DFT results

r²SCAN predicts that orthorhombic ordered Sn₀.₈₇₅Ge₀.₁₂₅O₂ (space group No. 71) has an electron effective mass along c of 0.20 m_0, a conduction-band effective mass along a of 0.24 m_0 and an effective electron mass in the b direction of 0.24 m_0. r²SCAN with HSE06 band edges predicts that Zr incorporated on the Y sublattice in monoclinic Mo₂O₉SbY (space group No. 15) (at (0, 0.67, 0.25) on a 4e lattice site) (remark: further charges may be stable) has a (0/+1) level relative to the valence band maximum of 3.00 eV and a (0/+1) level's depth below the conduction band minimum of 1.23 eV. r²SCAN predicts that the (001) surface of Cu3Ti2TaO8 (space group C2) has a surface formation energy of 0.65 J/m². r²SCAN+U+rVV10 gives rhombohedral I₆MnRb₂Sr (space group No. 148) a DOS effective mass m_d* of the conduction band of 3.9 m_0, an effective density of states at the conduction band edge at 300 K of 1.9e+20 cm^-3, an energy offset of the next same-spin conduction band of 0.01 eV, a hole effective mass of 3.8 m_0, a hole density-of-states effective mass of 7.5 m_0 and a VB effective density of states at 300 K of 5.2e+20 cm^-3.